Computed values

[PET-OMat-S (machine-learned potential)] RbZn4As3 (space group P4/mmm): volume of the unit cell = 187.9 Å³, number of formula units Z = 1, volume per atom = 23.48 Å³
[r2SCAN] Nb₆IrAu (space group No. 200): volume of the unit cell (8 atoms) = 139.0 Å³
[r2SCAN+rVV10] Al₈C₃N₄ (space group No. 166): volume of the unit cell (hexagonal axes) = 493.2 Å³, number of atoms in the cell = 45
[LDA] In₂ZrTe₃ (space group No. 12): volume of the unit cell (24 atoms) = 709.5 Å³
[r2SCAN+rVV10] Er₂RhSi₃ (space group No. 69): volume of the unit cell = 891.8 Å³, number of formula units Z = 8, volume per atom = 18.58 Å³
[r2SCAN] Ba3V2O7 (space group I4/mmm): volume of the unit cell = 331.0 Å³, number of formula units Z = 2
[HISS] cubic Laves phase HfCr₂: volume of the unit cell = 343.5 Å³, number of formula units Z = 8
[PET-OMAD-S (machine-learned potential)] TaAlSi (space group No. 43): volume of the unit cell (Z = 8) = 364.7 Å³
[r2SCAN+rVV10] Bi₂Cu₂ScO₄S₂ (space group No. 139): volume of the unit cell = 330.0 Å³, number of formula units Z = 2
[r2SCAN] TbPO4 (space group I41/amd): volume of the unit cell (Z = 4) = 289.9 Å³
[PBE+D3(BJ)] Be₂CdZnSe₄ (space group No. 8): volume of the unit cell = 330.9 Å³, number of formula units Z = 2
[PET-OMat-S (machine-learned potential)] Ca₂NiN₂ (space group No. 139): volume of the unit cell (10 atoms) = 155.0 Å³, volume per atom = 15.50 Å³